Simulation summary

crystal	symmetry	theory	result
LaMg2Si2	P4/mmm	r2SCAN	bulk modulus B 69 GPa
U2Cr30P19	P-6	r2SCAN	⟨V_Bader⟩(U) 18.6 Å3; ⟨V_Bader⟩(Cr) 10.4 Å3; ⟨V_Bader⟩(P) 16.7 Å3